r2SCAN+rVV10 predicts that GaF3(10-14) grown on LaSb5O12(10-14) has a work of separation of 0.89 J/m², a shortest distance across of 1.81 Å and an interface dipole of 2.05 eV.
r2SCAN+rVV10 gives KCl(100) grown on GeS(100) a work of separation of 0.293 J/m², a shortest distance across of 3.18 Å and an interface dipole of -0.459 eV.
r2SCAN+rVV10 gives P-3m1 MgI2(0001) on F-43m BN(110) a work of separation of 0.29 J/m², a shortest distance across of 3.48 Å and an interface dipole of -0.23 eV.
r2SCAN+rVV10 gives Rb2PtC2(10-10) grown on La3TaO7(100) a work of separation of 1.37 J/m², a shortest distance across of 2.68 Å and an interface dipole of -0.142 eV.
r2SCAN+rVV10 gives DyH2(111) grown on SrO(100) (remark: this method failed a lab check: work of separation) a work of separation of 0.50 J/m².
r2SCAN+rVV10 predicts that MgF2(100) grown on HfPdSn(110) has a work of separation of 0.81 J/m², a shortest distance across of 2.04 Å and an interface dipole of 0.05 eV.
r2SCAN+rVV10 gives Cu2O(111) grown on RbSmO2(0001) a work of separation of 0.343 J/m², a shortest distance across of 2.93 Å and an interface dipole of 2.49 eV.
r2SCAN+rVV10 predicts that TbNiSb(110) grown on Si(110) has a work of separation of 2.24 J/m², a shortest distance across of 2.28 Å and an interface dipole of -1.42 eV.
r2SCAN+rVV10 gives PbS(111) grown on GeS(100) a work of separation of 0.312 J/m², a shortest distance across of 3.37 Å and an interface dipole of 0.0915 eV.
r2SCAN+rVV10 predicts that Pd2Si(11-21) grown on ZnF2(101) (remark: this method failed a lab check: work of separation) has a work of separation of 0.793 J/m².
r2SCAN+rVV10 gives Pmmn Cu3Al(001) on P-6m2 WC(10-10), fit 4 a work of separation of 3.24 J/m², a shortest distance across of 1.98 Å and a contact potential of -0.686 eV.
r2SCAN+rVV10 gives LaCu2(0001) grown on SrO2(001) (remark: this method failed a lab check: work of separation) a work of separation of 7.22 J/m².
r2SCAN+rVV10 gives Ca4Sb2O(001) grown on SrTe(100), lattice match 2 a work of separation of 0.373 J/m², a shortest distance across of 3.51 Å and an interface dipole of 0.243 eV.
r2SCAN+rVV10 predicts that Ta2O5(100) grown on AlN(11-20) has a work of separation of 2.76 J/m², a shortest distance across of 1.82 Å and an interface dipole of 1.39 eV.
r2SCAN+rVV10 predicts that Ni2B(110) grown on Ba2OTe(001) (remark: this method failed a lab check: work of separation) has a work of separation of 1.18 J/m².
r2SCAN+rVV10 predicts that Te(10-10) grown on BaF2(110) has a work of separation of 0.366 J/m², a shortest distance across of 3.04 Å and an interface dipole of 0.959 eV.
r2SCAN+rVV10 gives Rh2S3(001) grown on B6P(10-11) a work of separation of 3.36 J/m², a shortest distance across of 1.84 Å and an interface dipole of 0.20 eV.
r2SCAN+rVV10 gives SrF2(111) grown on Sr3SiO5(101) a work of separation of 1.01 J/m², a shortest distance across of 2.27 Å and an interface dipole of -0.98 eV.
r2SCAN+rVV10 predicts that IrSi(011) grown on Tl(10-10) has a work of separation of 1.71 J/m², a shortest distance across of 2.87 Å and a contact potential of 1.30 eV.
r2SCAN+rVV10 gives Cmce LaOS(201) on P63/mmc MoTe2(0001), fit 2 a work of separation of 0.331 J/m², a shortest distance across of 3.29 Å and an interface dipole of -0.147 eV.
r2SCAN+rVV10 gives Ta3N5(001) grown on KBrO3(11-20) a work of separation of 1.15 J/m², a shortest distance across of 1.80 Å and an interface dipole of -0.13 eV.
r2SCAN+rVV10 predicts that Ta(110) grown on MnPt(101) has a work of separation of 4.34 J/m², a shortest distance across of 2.58 Å and a contact potential of -0.02 eV.
r2SCAN+rVV10 predicts that I-42d AgInS2(101) on Fm-3m LaP(100) has a work of separation of 0.90 J/m², a shortest distance across of 2.42 Å and an interface dipole of 1.15 eV.
r2SCAN+rVV10 predicts that Zr2Ni(101) grown on Nb2B3(010) has a work of separation of 4.29 J/m², a shortest distance across of 2.28 Å and a contact potential of -0.58 eV.
r2SCAN+rVV10 predicts that La2BiO2(101) grown on tetragonal ZrO2(101) (remark: this method failed a lab check: work of separation) has a work of separation of 1.12 J/m².
r2SCAN+rVV10 gives Ia-3 Y2O3(110) on R-3m NaLuS2(10-11) a work of separation of 1.04 J/m², a shortest distance across of 2.10 Å and an interface dipole of -1.58 eV.
r2SCAN+rVV10 predicts that KCl(100) grown on NaRhO2(10-14) has a work of separation of 0.435 J/m², a shortest distance across of 2.52 Å and an interface dipole of -1.04 eV.
r2SCAN+rVV10 predicts that P63mc InN(11-20) on Fm-3m CsF(100) has a work of separation of 0.860 J/m², a shortest distance across of 2.32 Å and an interface dipole of 3.18 eV.
r2SCAN+rVV10 gives Fm-3m PbSe(110) on I-42d CuGaS2(110) a work of separation of 0.580 J/m², a shortest distance across of 2.44 Å and an interface dipole of -1.11 eV.
r2SCAN+rVV10 gives CaTe(100) grown on AgLaOS(001) a work of separation of 0.91 J/m², a shortest distance across of 2.70 Å and an interface dipole of -0.98 eV.
r2SCAN+rVV10 predicts that BaZrO3(100) grown on InF3(11-20) has a work of separation of 1.21 J/m², a shortest distance across of 2.03 Å and an interface dipole of -1.73 eV.
r2SCAN+rVV10 predicts that TiN(001) deposited on BaO(110) (rock salt type) (remark: this method failed a lab check: a work of adhesion's change between two substrates) has a work of separation of 1.14 J/m², a work of adhesion (at most twice the metal's surface energy) of 1.14 J/m² and a contact angle of 111 degrees.